DFT results

## CeAm2N3 [Immm]
DFT (r2SCAN) results
absorption cross section per particle volume (C_abs/V) for a small sphere immersed in water, 400 to 700 nm: 12 μm²/μm³
absorption cross section per particle volume (C_abs/V) for a small sphere immersed in water, 700 to 1350 nm: 12 μm²/μm³

## Ir2PdZn8 [Cmmm]
DFT (r2SCAN) results
hyperbolic bandwidth: 0.00 eV
average interband ε₂ between 800 and 2500 nm: 43

## breyite (monocalcium silicate)
DFT (r2SCAN) results
Fröhlich coupling constant αh: 8.2
dimensionless Fröhlich coupling strength for conduction electrons: 2.6

## Sr2NiCuN [P4/mmm]
DFT (r2SCAN) results
perceptual lightness L*: 73
CIELAB a*: 0.00
b* coordinate in CIELAB colour space: -2
C* (CIELAB color): 2

## BaMgS2 [P21/c]
r2SCAN+rVV10 results
energy above the ground-state hull: 49 meV per atom
E_coh per atom: 4.57 eV per atom
density: 3.70 g/cm3

## Mg2Rh3In2 [R-3m]
DFT (r2SCAN) results
elastic constant C11: 210 GPa
elastic constant C12: 99.2 GPa
elastic constant C13: 68.5 GPa
elastic constant C33: 152 GPa
elastic constant C44: 34.2 GPa
elastic constant C14: 5.2 GPa

## InAl5P4As2 [P3m1]
GFN1-xTB (tight binding) results
lowest optical-branch frequency at the BZ center (negative for an imaginary mode): 24.16 cm-1

## NaAg2PS4 [I-42m]
DFT (r2SCAN) results
energy above the ground-state hull: 0.0 meV per atom
E_coh per atom: 3.28 eV per atom
density: 3.68 g/cm3

## LaNi2Ga [Pmma]
DFT (r2SCAN) results
average volume of lanthanum atoms by Bader partitioning: 22.0 Å3
average volume of nickel atoms by Bader partitioning: 13.9 Å3
average volume of gallium atoms by Bader partitioning: 20.9 Å3

## ZrPd5Pt6 [Immm]
DFT (r2SCAN) results
absorptive part of the interband relative permittivity at 0.5 eV: 137
absorptive part of the interband relative permittivity at 0.75 eV: 86
absorptive part of the interband relative permittivity at 1 eV: 59
absorptive part of the interband relative permittivity at 1.25 eV: 45
absorptive part of the interband relative permittivity at 1.5 eV: 33
absorptive part of the interband relative permittivity at 2 eV: 22

## La6Sn2NO [Fm-3m], Bi replacing Sn, substituted fraction x = 1/8
r2SCAN+SOC results
substitutional energy: 0.12 eV

## plutonium monosilicide [Pnma]
DFT (r2SCAN) results
average interband ε₂ between 800 and 2500 nm: 21

## Cd2HgSeTe2 [P3m1]
EV93 results
effective mass of electrons: 0.06 m₀

## Pd8Au2Te [C2/m]
DFT (r2SCAN) results
principal EFG component Vzz at the Te site: -5.17 ×10²¹ V/m²
EFG asymmetry (Te): 0.71

## Sr3Zn3Ga [C2/m]
DFT (r2SCAN) results
remark: metallic, and in good metals electrons carry most of the heat
B/G: 1.82
longitudinal sound velocity vL: 3.47 km/s
speed of sound (transverse waves): 1.95 km/s
mean acoustic wave velocity: 2.17 km/s
characteristic Debye temperature Θ: 213 K
glass limit of κ_lat: 0.45 W m⁻¹ K⁻¹

## C9H10ClFO2S [P-1]
r2SCAN+rVV10 results
energy above the ground-state hull: 240 meV per atom
E_coh per atom: 4.62 eV per atom
density: 1.63 g/cm3

## BaCaPH [P63mc]
DFT (r2SCAN) results
formation energy per atom: -1.06 eV per atom

## ditantalum pentoxide [Cm]
DFT (r2SCAN) results
energy above the ground-state hull: 56 meV per atom
E_coh per atom: 7.34 eV per atom
density: 8.20 g/cm3
heat of formation with spin-orbit effects included: -3.029 eV per atom
expt.: Ta2O5 (phase not stated): density 8.2 g/cm³ (given as specific gravity), formation enthalpy -2090.9 kJ/mol (298 K); Ta2O5 (rhombic): cohesive energy 7.1745 eV per atom (0 K)

## scandium tungstate [P2_13], temperature: 300
Boltzmann equation in r2SCAN results
mean phonon Γ/ω (r2SCAN, 300 K): 10.6 %

## Ti4PdC2 [Cmcm]
DFT (r2SCAN) results
unscreened Drude plasma frequency ħω_p: 3.19 eV
smallest eigenvalue of the unscreened plasma frequency tensor: 1.84 eV
lowest plasmon energy: 15.31 eV
solar-weighted absorptance of an optically thick sample: 45 %
fraction of daylight transmitted by a 10-nm-thick film: 30 %
hyperbolic bandwidth: 0.00 eV

## Cu3SeCl2 [Cc]
DFT (r2SCAN) results
n(Cu 3d) per atom summed over filled states: 9.7
occupied Cu 3d band centre relative to EF: -1.73 eV
n(Se 4p) per atom summed over filled states: 4.9
occupied Se 4p band centre relative to EF: -3.18 eV
n(Cl 3p) per atom summed over filled states: 5.6
occupied Cl 3p band centre relative to EF: -5.22 eV

## alumotantite (aluminum orthotantalate), interstitial Ta, at the chemical potential limit most favorable to the defect
r2SCAN with HSE06 band edges results
remark: further charges may be stable
formation energy in the -1 charge state with the Fermi level at the valence band maximum: 8.44 eV

## Mg3FeAl9Si5 [P-62m]
DFT (r2SCAN) results
ωp: 3.1 eV
root-mean-square Fermi velocity: 0.51 ×10⁶ m/s
N_↑(EF) + N_↓(EF): 0.23 per eV per atom
electron–phonon mass-enhancement parameter λ: 0.44
transport EPC parameter: 0.45
energy below which phonons contribute 50% of the transport coupling constant λtr: 22 meV

## Hf2ZrNi2Pd2Sb4 [Pm]
DFT (r2SCAN) results
principal EFG component Vzz at the Zr site: -2.39 ×10²¹ V/m²
EFG asymmetry (Zr): 0.43
modulus of the zirconium nuclear quadrupole coupling e²Qq/h: 10.2 MHz
highest Zr NQR frequency: 2.95 MHz

## HgSnS [P2_1/m], conduction-band electrons
HSE06 with spin–orbit coupling results
maximum PF/τ at 900 K with a Seebeck coefficient of at least 100 μV/K in magnitude: 78 ×10¹⁰ W/(m K² s)

## LaCoSi2 [Cmcm], (061) surface
DFT (r2SCAN) results
electron work function: 3.54 eV

## Ca5VO6 [C2/m], uniaxial ε_[010] = +2%, ε⊥ = 0
MVS results
remark: not the ground state
total magnetic moment per atom: 0.25 μ_B/atom

## LiCdAs [P63mc]
DFT (PBEsol) results
lowest optical-branch frequency at the BZ center (negative for an imaginary mode): 52.93 cm-1

## Cu3Au-type PtNi3, (111) plane strained biaxially by +2%
WC results
orbital moment m_orb of the most strongly magnetic element: 0.023 μB

## FeNi3Pd [P-1]
r2SCAN with spin–orbit coupling results
spin contribution to the magnetization: 1.09 T

## YCrWO6 [Pna21], at 600 K
r2SCAN+U results
cutoff frequency for 50% of the phonon heat transport in 100 nm grains: 79 cm-1
cutoff frequency for 90% of the phonon heat transport in 100 nm grains: 201 cm-1

## NaBaSbS3 [P21/c]
r2SCAN+rVV10 results
shear modulus of elasticity: 17.8 GPa
elastic modulus (E): 45.4 GPa
lateral contraction ratio ν: 0.28
density: 3.88 g/cm3
bulk modulus under hydrostatic loading: 33.9 GPa
A^U: 0.30